First-principles data

Within r2SCAN+rVV10, Nb2PdSe2S4 (C2/m) is found to have a unit cell volume of 365.4 Å³, a number of formula units Z of 2 and a volume per atom of 20.30 Å³. Within PET-OMat-S (machine-learned potential), monoclinic WCoRu₃ (No. 8) is found to have a unit cell volume of 136.4 Å³ and a number of formula units Z of 2. tetragonal Pd₂Au₇In₃ (No. 123) was studied in r2SCAN, where its unit cell volume (12 atoms) equals 213.4 Å³. Within r2SCAN+rVV10, triclinic NbNOF₆ (No. 2) is found to have a unit cell volume of 237.8 Å³, a number of atoms in the cell of 18 and a volume per atom of 13.21 Å³. orthorhombic Hg₅S₃SeTe (No. 44) was studied in r2SCAN, where its unit cell volume (20 atoms) equals 570.0 Å³. trigonal CsAu₃O₂ (No. 164) was studied in PET-MAD-S 1.6 (machine-learned potential) (remark: doubtful: it relaxed to a cell whose proportions differ from the given one's by over 8%), where its unit cell volume (6 atoms) equals 150.1 Å³. Within vdW-DF, tetragonal LiZrPdIn (No. 129) is found to have a unit cell volume of 159.1 Å³ and a number of formula units Z of 2. 2H-Ge was studied in BLYP, where its unit cell volume (4 atoms) equals 102.8 Å³. orthorhombic Ca₂CuSi (No. 38) was studied in r2SCAN, where its unit cell volume equals 192.6 Å³ and its number of formula units Z equals 2. Within r2SCAN, MgCu9Sb2 (R-3m) is found to have a unit cell volume (hexagonal axes, 36 atoms) of 526.3 Å³. rhombohedral La₂Fe₂Co₁₅ (No. 166) was studied in r2SCAN, where its unit cell volume (hexagonal axes, 57 atoms) equals 758.1 Å³ and its volume per atom equals 13.30 Å³. Na2CdIrO4 (C2/m) was studied in r2SCAN, where its unit cell volume equals 190.1 Å³ and its number of formula units Z equals 2.